## HfNbTiN$_3$ in I4mm
PET-OMat-S (machine-learned potential) results
mean atomic volume: 10.9 Å³ per atom